DFT results

Q: What does r²SCAN shifted to the HSE06 gap give for TlY2F7 in Cmmm, no. 65?
A: The refractive index at 589 nm for light polarized along a is 1.57, the refractive index at 589 nm for light polarized along b is 1.58 and the RI at 589 nm (along c) is 1.57.

Task: estimate the HSE result for C15 TaV2 (-1.6% biaxial strain in the (111) plane) (remark: without LO-TO splitting).
Answer: highest phonon wavenumber at q = 0 (without LO–TO splitting) 339 cm^-1

Task: estimate the r²SCAN result for La4Si7 in C222_1, no. 20.
Answer: second-order elastic constant C44 51.4 GPa, second-order elastic constant C55 32.2 GPa and second-order elastic constant C66 44.6 GPa

Task: estimate the r²SCAN with HSE06 band edges result for interstitial C in Sc4C3 in I-43d (in the growth that favours it most) (remark: further charges may be stable).
Answer: formation energy in the +3 charge state with the Fermi level at the valence band maximum 2.71 eV, formation energy in the 0 charge state with the Fermi level at the valence band maximum 1.74 eV, formation energy in the -1 charge state with the Fermi level at the valence band maximum 1.74 eV and formation energy in the -2 charge state with the Fermi level at the valence band maximum 1.89 eV

Task: estimate the GGA-PBEsol result for Ba2SrHgO4 in P2/m, no. 10.
Answer: elastic Debye temperature θD 259.2 K

Task: estimate the r²SCAN with spin–orbit coupling result for holmium pentaphosphide (HoP5) in P2_1/m, no. 11 (remark: The undoped crystal's own electrons and holes change the coefficient by 10 μV/K or more up to 10¹⁹ per cm³ at 600 K and up to 10²⁰ at 900 K, and the second set's often at heavier doping and lower temperature too. Those values, of which some even have their sign reversed, hang on the gap, and on giving electrons and holes the same relaxation time. r2SCAN usually makes a gap too narrow. In the DFT code and without spin-orbit coupling, HSE06 gives these bands a gap of 0.67 eV).
Answer: σ/τ (undoped, best-conducting axis, 300 K) 0.0053 ×10¹⁸ per Ω m s, σ/τ (undoped, best-conducting axis, 600 K) 0.28 ×10¹⁸ per Ω m s, σ/τ (undoped, best-conducting axis, 900 K) 1.4 ×10¹⁸ per Ω m s, electrical conductivity divided by relaxation time (undoped, second-best conducting axis, 300 K) 0.0036 ×10¹⁸ per Ω m s, electrical conductivity divided by relaxation time (undoped, second-best conducting axis, 600 K) 0.18 ×10¹⁸ per Ω m s and electrical conductivity divided by relaxation time (undoped, second-best conducting axis, 900 K) 0.84 ×10¹⁸ per Ω m s

Q: What does OFR2 give for Rh6Pt in C2/m, no. 12?
A: The density of states N(E) averaged over approximately EF ± 0.2 eV is 1.403 states/eV per atom.

Task: estimate the r²SCAN result for KCaBe2(BO3)2F(11-20) in P-31c, no. 163 (terminated by O over O and O).
Answer: E − E_VBM of occupied surface states 1.38 eV and average surface stress (fxx + fyy)/2 (positive in tension) 0.4 N/m

Task: estimate the r²SCAN result for tristrontium tungstate (Sr3WO6) in P2_1/c, no. 14.
Answer: high-frequency dielectric constant 3.91, lattice contribution to the static dielectric constant 16.6, real part of the refractive index 1.98, birefringence δ 0.027, optical reflectivity at photon energies below Eg 0.108 and high-frequency polarizability α∞ 17.4 Å³ per formula unit

Q: What does r²SCAN give for ThV4O12 in I4_1/acd, no. 142?
A: The mean Bader charge on thorium atoms is 2.97 e, the mean Bader charge on vanadium atoms is 2.30 e and the mean Bader charge on oxygen atoms is -1.01 e.

Task: estimate the r²SCAN+rVV10 result for InSbS3 in Pnma.
Answer: calculated VBM–CBM gap 1.66 eV

Q: What does r²SCAN give for YIn(AsO4)2 in I-4m2, no. 119?
A: The mean longitudinal optical phonon energy is 60 meV.

Task: estimate the HSE result for Ge4SeTe3 in Pm, no. 6 (at 6 GPa).
Answer: calculated VBM–CBM gap 0.27 eV

Task: estimate the PBE0 result for lanthanum tetraboride (LaB4) in P4/mbm, no. 127.
Answer: E_f -0.62 eV per atom

Q: What does DFT-LDA give for 3R-molybdenum(IV) sulfide in R3m, no. 160 (+2.25% shear strain between [11-20] and [0001])?
A: The strain energy per atom is 0.666 meV atom⁻¹ and the shear stress component is 0.578 GPa.

Task: estimate the r²SCAN result for NaCr2AmO8 in I-4m2, no. 119.
Answer: magnetic moment per atom 0.50 μB per atom

Task: estimate the r²SCAN result for RuNbO4 in I4_1md, no. 109.
Answer: second-order elastic constant C11 561 GPa, second-order elastic constant C12 38.9 GPa, second-order elastic constant C13 180 GPa, second-order elastic constant C33 337 GPa, second-order elastic constant C44 99.9 GPa and second-order elastic constant C66 37.9 GPa

Task: estimate the r²SCAN result for HgTl2Pb2 in I4/mmm, no. 139.
Answer: number of 6s electrons per lead atom in filled states 1.8, band center ε_6s − EF of occupied Pb states -8.11 eV, number of 6p electrons per lead atom in filled states 2.1 and band center ε_6p − EF of occupied Pb states -2.64 eV

Task: estimate the r²SCAN with HSE06 band edges result for the interface between PdAs2 and ZnO(000-1) (remark: this method failed its lab check).
Answer: electron Schottky barrier 1.18 eV and hole Schottky barrier 1.32 eV

Q: What does r²SCAN with HSE06 band edges give for a hydrogen interstitial in Cu2InAlSe4 in I-42m, no. 121 (in the growth that favours it most)?
A: The formation energy in the +1 charge state with the Fermi level at the valence band maximum is 1.08 eV and the formation energy in the -1 charge state with the Fermi level at the valence band maximum is 2.83 eV.

Task: estimate the r²SCAN result for HfMoSi in Pnma, no. 62.
Answer: vibrational free energy at 50 K 42 meV atom⁻¹, vibrational free energy at 100 K 40 meV atom⁻¹, vibrational free energy at 200 K 26 meV atom⁻¹, vibrational free energy at 298 K 3 meV atom⁻¹, vibrational free energy at 600 K -110 meV atom⁻¹ and vibrational free energy at 1000 K -318 meV atom⁻¹

Task: estimate the r²SCAN+rVV10 result for Rb2AuAs in Cmcm, no. 63.
Answer: average volume of rubidium atoms by Bader partitioning 28.8 Å3, average volume of gold atoms by Bader partitioning 32.7 Å3 and average volume of arsenic atoms by Bader partitioning 36.8 Å3

Q: What does r²SCAN+rVV10 give for LuAsP4 in P21/m?
A: The shear elastic modulus is 50 GPa and the tensile modulus is 123 GPa.

Q: What does r²SCAN+U give for Y4NiCr3O12 in P-1, no. 2?
A: The site-resolved magnetic moment (Ni) is 1.65 μ_B.

Task: estimate the r²SCAN+U result for CaNi2(O2)(PO4)2 in C2/m, no. 12 (remark: the magnetic order is undecided).
Answer: magnetic polarization J 0.28 T, magnitude of the spin polarization at the Fermi level 100 % and energy advantage of parallel spin alignment over the best alternative arrangement 0.0 meV per magnetic atom

Q: What does r²SCAN give for BaRu2B2 in I4/mmm, no. 139?
A: The unscreened Drude ħω_p is 2.29 eV, the minimum unscreened plasma energy over polarizations is 0.74 eV, the lowest plasmon energy is 12.57 eV, the αs (opaque sample) is 61 %, the visible transmittance T_vis at a film thickness of 10 nm is 38 % and the energy width ΔE of the hyperbolic window is 0.00 eV.

Task: estimate the DD-RSH-CAM result for a hydrogen interstitial in pentalithium aluminate (Li5AlO4) in Pbca, no. 61.
Answer: (+1/-1) transition level above the valence band 5.99 eV and (+1/-1) transition level below the conduction band 3.13 eV

Task: estimate the PET-MAD-S 1.6 (machine-learned potential) result for neutral indium on the platinum site in Pt3In8Ga in Pm-3m, no. 221 (24-atom cell, from the pure elements).
Answer: formation enthalpy 1.87 eV

Q: What does MACE-MPA-0 (machine-learned potential) give for La4Lu2O9 in P-3m1, no. 164?
A: The lowest optical phonon frequency at Γ (imaginary shown as negative) is 40.70 cm^-1.

Q: What does r²SCAN with spin–orbit coupling give for Zr2CoIr in Amm2, no. 38?
A: The m_orb(Co) for M ∥ c is 0.064 μ_B and the m_orb(Ir) for M ∥ c is 0.023 μ_B.

Q: What does r²SCAN with spin–orbit coupling give for TlPaF6 in R-3m?
A: The spin splitting of the valence band is 0.00 meV, the valence-band spin-splitting coefficient α is 0.00 eV Å, the conduction band spin-splitting energy is 0.00 meV and the conduction band spin splitting parameter αc is 0.00 eV Å.

Q: What does rSCAN give for KRbGeAs2 in Ima2 (remark: doubtful: it includes the strain energy of another functional's geometry)?
A: The alloy formation enthalpy from the Ibam parent compounds Rb2GeAs2 and K2GeAs2 is 3.383 meV atom⁻¹.